Calculations on tetragonal Sn₂Nb₂ZrHf in I4mm, tetragonal with PET-OMat-S (machine-learned potential) yield a unit cell volume (12 atoms) of 255.7 Å³.
Calculations on cubic Ni₂SiSe₄ in Fd3̄m, cubic with r2SCAN meta-GGA yield a unit cell volume (Z = 8) of 1053 Å³.